DFT results

At the r2SCAN meta-GGA level, Al₄IrNi₂Pd (R-3m, No. 166) shows an electrons per atom (filled shells, Ni 3d) of 9.0, a band centre from the Fermi level (filled shells, Ni 3d) of -2.21 eV, an electrons per atom (filled shells, Ir 5d) of 8.3, a band centre from the Fermi level (filled shells, Ir 5d) of -3.75 eV, an electrons per atom (filled shells, Pd 4d) of 9.4 and a band centre from the Fermi level (filled shells, Pd 4d) of -4.48 eV.
According to r²SCAN+rVV10, C₁₈H₁₄Cl₂OTi (P-1, No. 2) has an electrons per atom (filled shells, Ti 3d) of 2.3, a band centre from the valence band top (filled shells, Ti 3d) of -2.78 eV, an electrons per atom (filled shells, H 1s) of 0.7, a band centre from the valence band top (filled shells, H 1s) of -5.69 eV, an electrons per atom (filled shells, C 2p) of 2.9 and a band centre from the valence band top (filled shells, C 2p) of -4.51 eV.
According to r²SCAN+rVV10, C₁₂H₃₂CuF₂N₄O₄ (P-1, No. 2) has an electrons per atom (filled shells, N 2p) of 4.1, a band centre from the valence band top (filled shells, N 2p) of -6.09 eV, an electrons per atom (filled shells, H 1s) of 0.6, a band centre from the valence band top (filled shells, H 1s) of -6.45 eV, an electrons per atom (filled shells, Cu 3d) of 9.4 and a band centre from the valence band top (filled shells, Cu 3d) of -2.73 eV.
According to r2SCAN meta-GGA, RhNb3(PO4)6 (R3) has an electrons per atom (filled shells, Rh 4d) of 7.2, a band centre from the valence band top (filled shells, Rh 4d) of -1.74 eV, an electrons per atom (filled shells, Nb 4d) of 2.5, a band centre from the valence band top (filled shells, Nb 4d) of -6.08 eV, an electrons per atom (filled shells, P 3p) of 1.0 and a band centre from the valence band top (filled shells, P 3p) of -6.63 eV.
According to r2SCAN meta-GGA, NiRu₂Si (P4/mmm, No. 123) has an electrons per atom (filled shells, Ru 4d) of 7.5, a band centre from the Fermi level (filled shells, Ru 4d) of -3.10 eV, an electrons per atom (filled shells, Ni 3d) of 8.7, a band centre from the Fermi level (filled shells, Ni 3d) of -2.16 eV, an electrons per atom (filled shells, Si 3p) of 2.7 and a band centre from the Fermi level (filled shells, Si 3p) of -4.96 eV.
At the r2SCAN meta-GGA level, FeGeMo (F-43m, No. 216) shows an electrons per atom (filled shells, Ge 4p) of 3.0 and a band centre from the valence band top (filled shells, Ge 4p) of -3.35 eV.
At the r2SCAN meta-GGA level, Al₇AuLa₂ (P4mm, No. 99) shows an electrons per atom (filled shells, La 5d) of 2.3, a band centre from the Fermi level (filled shells, La 5d) of -2.50 eV, an electrons per atom (filled shells, La 4f) of 0.2, a band centre from the Fermi level (filled shells, La 4f) of -1.63 eV, an electrons per atom (filled shells, Au 5d) of 9.5 and a band centre from the Fermi level (filled shells, Au 5d) of -5.94 eV.
At the r2SCAN meta-GGA level, Al₃Ti₅Zr (P6₃/mcm, No. 193) shows an electrons per atom (filled shells, Zr 4d) of 3.3, a band centre from the Fermi level (filled shells, Zr 4d) of -1.60 eV, an electrons per atom (filled shells, Ti 3d) of 2.9, a band centre from the Fermi level (filled shells, Ti 3d) of -1.28 eV, an electrons per atom (filled shells, Al 3p) of 2.6 and a band centre from the Fermi level (filled shells, Al 3p) of -2.21 eV.
According to r2SCAN meta-GGA, In₂Y₁₃ (P-1, No. 2) has an electrons per atom (filled shells, Y 4d) of 2.0, a band centre from the Fermi level (filled shells, Y 4d) of -1.02 eV, an electrons per atom (filled shells, In 5s) of 1.2, a band centre from the Fermi level (filled shells, In 5s) of -5.73 eV, an electrons per atom (filled shells, In 5p) of 2.6 and a band centre from the Fermi level (filled shells, In 5p) of -1.73 eV.
At the r²SCAN+U level, La2CuIrO6 (P21/m) shows an electrons per atom (filled shells, Ir 5d) of 6.7, a band centre from the Fermi level (filled shells, Ir 5d) of -3.37 eV, an electrons per atom (filled shells, O 2p) of 4.9 and a band centre from the Fermi level (filled shells, O 2p) of -3.73 eV.
According to r2SCAN meta-GGA, Sr2PdCuAl4 (Amm2) has an electrons per atom (filled shells, Pd 4d) of 9.4, a band centre from the Fermi level (filled shells, Pd 4d) of -3.95 eV, an electrons per atom (filled shells, Cu 3d) of 9.7, a band centre from the Fermi level (filled shells, Cu 3d) of -3.71 eV, an electrons per atom (filled shells, Al 3p) of 2.6 and a band centre from the Fermi level (filled shells, Al 3p) of -2.60 eV.
According to r²SCAN+rVV10, Cl₆InNaSr₂ (R3, No. 146) has an electrons per atom (filled shells, In 5s) of 1.9, a band centre from the valence band top (filled shells, In 5s) of -1.87 eV, an electrons per atom (filled shells, In 5p) of 0.8, an electrons per atom (filled shells, Cl 3p) of 5.7 and a band centre from the valence band top (filled shells, Cl 3p) of -2.47 eV.
At the r²SCAN+U level, Ag₂Cr₂O₆Pd (C2/m, No. 12) shows an electrons per atom (filled shells, Ag 4d) of 9.7, a band centre from the valence band top (filled shells, Ag 4d) of -2.97 eV, an electrons per atom (filled shells, Pd 4d) of 7.9, a band centre from the valence band top (filled shells, Pd 4d) of -4.16 eV, an electrons per atom (filled shells, Cr 3d) of 4.1 and a band centre from the valence band top (filled shells, Cr 3d) of -2.24 eV.
According to r²SCAN+rVV10, In4Cl3F (Pmn21) has an electrons per atom (filled shells, F 2p) of 5.6 and a band centre from the valence band top (filled shells, F 2p) of -5.61 eV.
According to r2SCAN meta-GGA, La₂PdPt₄Sb₃ (P-4m2, No. 115) has an electrons per atom (filled shells, La 5d) of 2.1, a band centre from the Fermi level (filled shells, La 5d) of -2.65 eV, an electrons per atom (filled shells, La 4f) of 0.2, a band centre from the Fermi level (filled shells, La 4f) of -1.91 eV, an electrons per atom (filled shells, Pd 4d) of 9.4 and a band centre from the Fermi level (filled shells, Pd 4d) of -2.43 eV.
According to r²SCAN+U, Fe2OF3 (Amm2) has an electrons per atom (filled shells, Fe 3d) of 5.9, a band centre from the valence band top (filled shells, Fe 3d) of -5.27 eV, an electrons per atom (filled shells, O 2p) of 5.2, a band centre from the valence band top (filled shells, O 2p) of -3.86 eV, an electrons per atom (filled shells, F 2p) of 5.7 and a band centre from the valence band top (filled shells, F 2p) of -5.82 eV.